First-principles data

formula  space group  functional  remark  result
Mn3ZnC  Pm-3m  LDA  -  total magnetic moment 4.07 μB/formula unit
Tutton salt Rb2Cu(SO4)2·6H2O  -  r²SCAN+U+rVV10  the magnetic order is undecided  magnetic moment 1.00 μB per formula unit
GaInTe5  I-4  r²SCAN+rVV10  -  total spin moment 0.00 μB/formula unit
AgCa3O4  Cmmm  r2SCAN  -  total magnetic moment per formula unit 0.00 μB
Mn2Si2Sm  I4/mmm  r2SCAN  4f moments left out  magnetic moment per formula unit 0.00 μB
Fe2PdSi  F-43m  r2SCAN  -  magnetic moment per formula unit 5.4 μB
Tl2Ag3InTe4  Pmc21  r²SCAN+rVV10  -  total spin moment 0.00 μB/formula unit
CoNiPt10  P2/m  PBEsol  not the ground state  total magnetic moment 3.70 μB/formula unit
CoCuFe2  P4/mmm  BLYP  -  net magnetisation 6.57 μB per formula unit
B3S2Se  C2/m  HSE06  -  total spin moment per formula unit 0.00 μB
Co3Ag3Cu3InPd2  P3m1  PBE  another spin order may be lower  total spin moment 4.89 μB/formula unit
SiYZr  P4/nmm  r2SCAN  -  magnetic moment per formula unit 0.00 μB
Si3U4  C2/m  r2SCAN  -  magnetic moment per formula unit 0.00 μB
CCrMo  P21/c  PBEsol  -  net moment per formula unit 0.00 μB
Au3BO4  C2  r2SCAN  -  net magnetisation 0.00 μB per formula unit
F7Ni2Y  P21/c  r²SCAN+U  -  total magnetic moment 0.00 μB/formula unit
Se2TeZn3  Cc  HSE06  -  total magnetic moment 0.00 μB per formula unit
tetragonal Mo2N  -  r2SCAN  -  total spin moment per formula unit 0.00 μB
GaNbO2  P-6m2  r2SCAN  -  net moment per formula unit 0.00 μB
I2IrY2  P63/mmc  r²SCAN+rVV10  -  total spin moment 0.00 μB/formula unit
AsCaNa  Pnma  r²SCAN+rVV10  -  total spin moment per formula unit 0.00 μB
CsMn3O4  P-62c  r²SCAN+U  -  total magnetic moment 4.0 μB per formula unit
As2IrLaNi  P4/nmm  r2SCAN  -  magnetic moment per formula unit 0.00 μB
La2OY2  P4/mmm  r2SCAN  -  net magnetic moment 0.00 μB per formula unit